1. HgAs2O6 in P-31m, electrons: HSE06 with spin–orbit coupling Seebeck coefficient (1e+18 cm⁻³ doping, 900 K) -456 μV/K, Seebeck coefficient (1e+19 cm⁻³ doping, 900 K) -262 μV/K, Seebeck coefficient (1e+20 cm⁻³ doping, 900 K) -99 μV/K
2. PrRh3C in No. 221, mobile electrons: r2SCAN with spin–orbit coupling (remark: The undoped crystal's own electrons and holes change the coefficient by 10 μV/K or more up to 10²¹ per cm³ at 300 K, up to 10²¹ at 600 K and up to 10²¹ at 900 K, and the second set's often at heavier doping and lower temperature too. Those values hang on the overlap, and on giving electrons and holes the same relaxation time. r2SCAN can close a real gap. In the DFT code and without spin-orbit coupling, HSE06 gives these bands no gap) Seebeck coefficient (1e+18 cm⁻³ doping, 900 K) -13 μV/K, Seebeck coefficient (1e+19 cm⁻³ doping, 900 K) -13 μV/K, Seebeck coefficient (1e+20 cm⁻³ doping, 900 K) -14 μV/K, Seebeck coefficient (1e+21 cm⁻³ doping, 900 K) -19 μV/K
3. ordered Ca2Ge0.5Si0.5 in No. 166, mobile electrons: r2SCAN with spin–orbit coupling (remark: The undoped crystal's own electrons and holes change the coefficient by 10 μV/K or more up to 10¹⁸ per cm³ at 600 K and up to 10¹⁹ at 900 K, and the second set's often at heavier doping and lower temperature too. Those values hang on the gap, and on giving electrons and holes the same relaxation time. r2SCAN usually makes a gap too narrow) Seebeck coefficient (1e+18 cm⁻³ doping, 900 K) -361 μV/K, Seebeck coefficient (1e+19 cm⁻³ doping, 900 K) -388 μV/K, Seebeck coefficient (1e+20 cm⁻³ doping, 900 K) -254 μV/K, Seebeck coefficient (1e+21 cm⁻³ doping, 900 K) -101 μV/K
4. Sn2O(CN2) in No. 56, mobile electrons: r2SCAN with spin–orbit coupling Seebeck coefficient (1e+18 cm⁻³ doping, 900 K) -639 μV/K, Seebeck coefficient (1e+19 cm⁻³ doping, 900 K) -442 μV/K, Seebeck coefficient (1e+20 cm⁻³ doping, 900 K) -253 μV/K, Seebeck coefficient (1e+21 cm⁻³ doping, 900 K) -107 μV/K
5. Cu2O in No. 11, mobile electrons: HSE06 with spin–orbit coupling Seebeck coefficient (1e+18 cm⁻³ doping, 900 K) -197 μV/K, Seebeck coefficient (1e+19 cm⁻³ doping, 900 K) -218 μV/K, Seebeck coefficient (1e+20 cm⁻³ doping, 900 K) -89 μV/K
6. SrGeF6 in No. 225, holes: HSE06 with spin–orbit coupling (remark: The holes are so heavy that they may hop rather than move in bands, which the calculation assumes) Seebeck coefficient (1e+18 cm⁻³ doping, 900 K) 916 μV/K, Seebeck coefficient (1e+19 cm⁻³ doping, 900 K) 718 μV/K, Seebeck coefficient (1e+20 cm⁻³ doping, 900 K) 520 μV/K, Seebeck coefficient (1e+21 cm⁻³ doping, 900 K) 320 μV/K
7. LaRhO3 in Pnma, electrons: r2SCAN with spin–orbit coupling (remark: The undoped crystal's own electrons and holes change the coefficient by 10 μV/K or more up to 10¹⁸ per cm³ at 600 K and up to 10¹⁹ at 900 K, and the second set's often at heavier doping and lower temperature too. Those values hang on the gap, and on giving electrons and holes the same relaxation time. r2SCAN usually makes a gap too narrow. HSE06 gives these bands a gap of 2.12 eV) Seebeck coefficient (1e+18 cm⁻³ doping, 900 K) -286 μV/K, Seebeck coefficient (1e+19 cm⁻³ doping, 900 K) -512 μV/K, Seebeck coefficient (1e+20 cm⁻³ doping, 900 K) -450 μV/K, Seebeck coefficient (1e+21 cm⁻³ doping, 900 K) -255 μV/K
8. Ag2MgGeS4 in No. 82, holes: r2SCAN with spin–orbit coupling Seebeck coefficient (1e+18 cm⁻³ doping, 900 K) 820 μV/K, Seebeck coefficient (1e+19 cm⁻³ doping, 900 K) 621 μV/K, Seebeck coefficient (1e+20 cm⁻³ doping, 900 K) 423 μV/K, Seebeck coefficient (1e+21 cm⁻³ doping, 900 K) 224 μV/K